First-principles data

Fe3Pt2Ni3 [Pmmm] by PBE → unit cell volume (Z = 1) 100.8 Å³, volume per atom 12.60 Å³
HfZrSnSe6 [P3m1] by PBEsol → unit cell volume (Z = 1) 219.4 Å³
Th2Cu [I4/mcm] by r2SCAN → unit cell volume (Z = 4) 305.5 Å³
GaSb2O4Br [P4/mmm] by r2SCAN+D4 → unit cell volume (Z = 1) 117.7 Å³
MoMn2B4 [Immm] by r2SCAN → unit cell volume 119.6 Å³, number of atoms in the cell 14
Zr8C4O3 [R-3m] by LDA → unit cell volume (hexagonal axes, Z = 3) 579.1 Å³, volume per atom 12.87 Å³
CuCdPS4 [Pna21] by r2SCAN → unit cell volume (28 atoms) 597.5 Å³, volume per atom 21.34 Å³
CsCl-type YZn by PBEsol → unit cell volume 43.53 Å³, number of atoms in the cell 2
Li4Ba2SrCaBi4 [C2/m] by r2SCAN → unit cell volume 730.4 Å³, number of atoms in the cell 24, volume per atom 30.43 Å³
Ru4Co2CuNiAl4 [C2/m] by SevenNet-l3i5 (machine-learned potential) → unit cell volume (24 atoms) 305.3 Å³
SiO2 [Cmc21] by r2SCAN → unit cell volume 1232 Å³, number of atoms in the cell 72
Au4AgIn [C2/m] by HSE06 → unit cell volume 217.9 Å³, number of atoms in the cell 12
La2Rh3AuGe4 [P-4m2] by r2SCAN → unit cell volume (Z = 1) 191.9 Å³
Na2AuCuO4 [Amm2] by SevenNet-0 (machine-learned potential) → unit cell volume 239.0 Å³, number of formula units Z 2
NbMoV4 [I-4m2] by r2SCAN → unit cell volume 175.4 Å³, number of atoms in the cell 12, volume per atom 14.62 Å³
SrCaZnTe3 [Cmcm] by r2SCAN → unit cell volume 771.7 Å³, number of atoms in the cell 24, volume per atom 32.16 Å³
BaZnSi2N4 [I-4] by r2SCAN → unit cell volume 202.7 Å³, number of formula units Z 2, volume per atom 12.67 Å³
CsKZnS2O6 [R3m] by SevenNet-0 (machine-learned potential) → unit cell volume (hexagonal axes) 528.8 Å³, number of formula units Z 3
PdGaO2 [R-3m] by r2SCAN+rVV10 → unit cell volume (hexagonal axes) 133.9 Å³, number of formula units Z 3
In4PH4I5 [P2] by r2SCAN+rVV10 → unit cell volume (Z = 1) 393.1 Å³
TaB [I41/amd] by PBE → unit cell volume (Z = 8) 181.8 Å³
Tl2IBr [Fm-3m] by rev-vdW-DF2 → unit cell volume 549.4 Å³, number of formula units Z 4, volume per atom 34.34 Å³
MoFe3 [P63/mmc] by PET-OMat-S (machine-learned potential) → unit cell volume 93.91 Å³, number of formula units Z 2
NaCrTe [P4/nmm] by r2SCAN+rVV10 → unit cell volume (Z = 2) 144.5 Å³, volume per atom 24.08 Å³